Simulation summary

When NaTlNpBr₆ in P3̄1c is calculated with r2SCAN+U, the net moment is 0.33 μB/atom.
When KLiPuCl5 in C2/c is calculated with r2SCAN+U, the net moment is 0.62 μB/atom.
We ran r2SCAN meta-GGA on MnSn₆ in Cmcm (under 4 GPa) and found that its net moment is 0.50 μB/atom.
When InAl₂P₃ in Imm2 is calculated with r2SCAN meta-GGA, the net moment is 0.00 μB/atom.
We ran HSEsol on dmitryivanovite (monocalcium aluminate) and found that its net moment is 0.00 μB/atom.
When Ta4CoSi in P4/mcc is calculated with r2SCAN meta-GGA, the net moment is 0.00 μB/atom.
When Ca₃La₃Sn₄ in Amm2 is calculated with r2SCAN meta-GGA, the net moment is 0.08 μB/atom.
When SiSeS in P21/c is calculated with HSE06+D3, the net moment is 0.00 μB/atom.
When La₄GeSi₃ in Pmm2 is calculated with r2SCAN meta-GGA, the net moment is 0.00 μB/atom.
We ran r2SCAN+rVV10 on Li₃AmBr₆ in C2 and found that its net moment is 0.60 μB/atom.
When CaLaCuFeO₆ in Pc is calculated with r2SCAN+U, the net moment is 0.00 μB/atom.
When LaNiPuS₄ in P2₁/m is calculated with r2SCAN meta-GGA, the net moment is 0.55 μB/atom.
When Y₂ScAl₂ in P4/mbm is calculated with r2SCAN meta-GGA, the net moment is 0.00 μB/atom.
When Mg₂ZrCo₉ in R3̄m is calculated with r2SCAN meta-GGA, the net moment is 1.15 μB/atom.
We ran r2SCAN meta-GGA on AlB2-type chromium diboride (+2.25% equibiaxial strain in (112̄0), other strain components zero) and found that its net moment is 0.70 μB/atom.
When LiAg₂CuCl₆ in P1 is calculated with r2SCAN meta-GGA, the net moment is 0.00 μB/atom.